r2SCAN run on cubic sodium tungstate finished: highest AO figure of merit for longitudinal acoustic waves = 2.06 10⁻¹⁵ s³/kg, maximum Brillouin figure of merit n⁷p²/(ρv) = 68.2 10⁻⁹ m² s/kg, dn_avg/dP = 6.03 10⁻³ per GPa, maximum stress-optic coefficient = 4.80 per TPa